First-principles data

formula  space group  functional  remark  result
Ba₄Bi₂O  I4mm  r2SCAN+rVV10  -  magnetic moment 0.00 μB per formula unit
BiPdTeO₆  P3̄1c  r2SCAN  -  total magnetic moment per formula unit 0.00 μB
cobalt difluoride  P4₂/mnm  RPBE  not the ground state  total magnetic moment 3.0 μB per formula unit
CaMgMn₃O₈  Cm  TPSS  another spin order may be lower  M_tot 9.00 μB per formula unit